{"formula": "ordered Rb1.5Na0.5AgBi", "sg": "Pm", "xc": "r²SCAN+rVV10 shifted to the HSE06 gap", "static index of refraction (electronic only)": 2.93, "optical permittivity ε_opt": 8.59, "index of refraction n for 589 nm light": 4.23, "birefringence Δn at long wavelengths": 0.560, "refractive-index anisotropy at 589 nm": 1.440, "direct absorption onset at α = 1 μm⁻¹ [eV]": 1.57}